Computed values

| formula | symmetry | theory | result |
|---|---|---|---|
| Cu₂PtPd₆ | P4₂/mnm | r2SCAN meta-GGA | sizes of spin moments (with spin-orbit coupling, Pd) 0.21 μB; sizes of spin moments (with spin-orbit coupling, Pt) 0.27 μB; net spin moment (with spin-orbit coupling) 1.51 μB per formula unit |
| SnTlEuNa | F4̄3m | r2SCAN meta-GGA | sizes of spin moments (with spin-orbit coupling, Eu) 6.84 μB |
| PuBaBr₆ | R3̄ | r2SCAN+rVV10 | sizes of spin moments (with spin-orbit coupling, Pu) 3.82 μB; net spin moment (with spin-orbit coupling) 3.86 μB per formula unit |
| V₂HgTe₄ | C2/m | r2SCAN+rVV10 | sizes of spin moments (with spin-orbit coupling, V) 1.95 μB |
| WCrCo2 | P4/mmm | r2SCAN meta-GGA | sizes of spin moments (with spin-orbit coupling, Cr) 1.48 μB |
| thallium nickelate (TlNiO₃) | Pnma | r2SCAN+U | sizes of spin moments (with spin-orbit coupling, Ni) 1.20 μB; net spin moment (with spin-orbit coupling) 1.00 μB per formula unit |
| PtZnSr₂O₆ | C2/m | r2SCAN meta-GGA | sizes of spin moments (with spin-orbit coupling, Pt) 0.46 μB; sizes of spin moments (with spin-orbit coupling, O) 0.14 μB; net spin moment (with spin-orbit coupling) 1.54 μB per formula unit |
| RhNbSb | F4̄3m | r2SCAN meta-GGA | sizes of spin moments (with spin-orbit coupling, Nb) 0.68 μB; net spin moment (with spin-orbit coupling) 0.98 μB per formula unit |
| CoCu₂YRa₂O₇ | Pmmm | r2SCAN+U | sizes of spin moments (with spin-orbit coupling, Cu) 0.58 μB; sizes of spin moments (with spin-orbit coupling, Co) 1.69 μB |
| W₄Zn₃CuO₁₆ | P2 | r2SCAN+U | sizes of spin moments (with spin-orbit coupling, Cu) 0.76 μB; net spin moment (with spin-orbit coupling) 1.00 μB per formula unit |
| Pu2TcPt3Si4 | P-4m2 | r2SCAN meta-GGA | sizes of spin moments (with spin-orbit coupling, Pu) 4.65 μB |
| CoSn₂V₃P₆O₂₄ | P1 | r2SCAN+U | sizes of spin moments (with spin-orbit coupling, Co) 2.60 μB; sizes of spin moments (with spin-orbit coupling, V) 0.81 μB; net spin moment (with spin-orbit coupling) 6.00 μB per formula unit |
| NaUBrCl4 | C2/m | r2SCAN+U | sizes of spin moments (with spin-orbit coupling, U) 1.76 μB; net spin moment (with spin-orbit coupling) 1.91 μB per formula unit |
| SnPdGdLi | F4̄3m | r2SCAN meta-GGA | sizes of spin moments (with spin-orbit coupling, Gd) 7.08 μB |
| Ir₂MgSr₃O₉ | P3̄m1 | r2SCAN meta-GGA | sizes of spin moments (with spin-orbit coupling, Ir) 0.71 μB |
| PuHICl | R3m | r2SCAN+rVV10 | sizes of spin moments (with spin-orbit coupling, Pu) 4.16 μB |
| UPaRb₂O₆ | P4/mmm | r2SCAN meta-GGA | sizes of spin moments (with spin-orbit coupling, U) 0.86 μB |
| YbGe2VO7 | P1 | r2SCAN+U | sizes of spin moments (with spin-orbit coupling, Yb) 0.72 μB; sizes of spin moments (with spin-orbit coupling, V) 1.43 μB |
| IrRh₅Fe₂ | I4/mmm | r2SCAN meta-GGA | sizes of spin moments (with spin-orbit coupling, Fe) 3.32 μB |
| CuHgH2F6 | P21/c | r2SCAN meta-GGA | sizes of spin moments (with spin-orbit coupling, Cu) 0.77 μB |
| MoTa₂Se₂S₄ | P3m1 | r2SCAN+rVV10 | sizes of spin moments (with spin-orbit coupling, Ta) 0.27 μB; net spin moment (with spin-orbit coupling) 1.23 μB per formula unit |
| Sn₂CoY₈ | C2/m | r2SCAN meta-GGA | sizes of spin moments (with spin-orbit coupling, Co) 0.89 μB |
| Fr2AgPuBr6 | Fm-3m | r2SCAN+U | sizes of spin moments (with spin-orbit coupling, Pu) 4.63 μB; net spin moment (with spin-orbit coupling) 4.85 μB per formula unit |
| NpBi₂Li₃Se₆ | C2/m | r2SCAN meta-GGA | sizes of spin moments (with spin-orbit coupling, Np) 3.58 μB |
| cobalt(II) antimonate (CoSb₂O₆) | P321 | r2SCAN+U | sizes of spin moments (with spin-orbit coupling, Co) 2.59 μB; net spin moment (with spin-orbit coupling) 1.00 μB per formula unit |
| L12 Ga₃Np | - | r2SCAN meta-GGA | sizes of spin moments (with spin-orbit coupling, Np) 3.30 μB |
| PuNaFr₂Cl₆ | Fm3̄m | r2SCAN+U | sizes of spin moments (with spin-orbit coupling, Pu) 4.54 μB; net spin moment (with spin-orbit coupling) 4.85 μB per formula unit |
| CoTl₃Rb₃Br₈ | R3̄m | r2SCAN+U+rVV10 | sizes of spin moments (with spin-orbit coupling, Co) 2.71 μB; net spin moment (with spin-orbit coupling) 3.00 μB per formula unit |
| Fe₂Pa₂Ge₂C | C2/m | r2SCAN meta-GGA | sizes of spin moments (with spin-orbit coupling, Fe) 1.32 μB |
| cerium ditelluride (CeTe₂) | P4/nmm | r2SCAN+rVV10 | sizes of spin moments (with spin-orbit coupling, Ce) 1.02 μB |
| ULi₂NaCl₆ | R3 | r2SCAN+U | sizes of spin moments (with spin-orbit coupling, U) 2.61 μB; net spin moment (with spin-orbit coupling) 2.90 μB per formula unit |
| AuPdBi₂O₆ | P2₁/c | r2SCAN meta-GGA | sizes of spin moments (with spin-orbit coupling, Pd) 0.45 μB |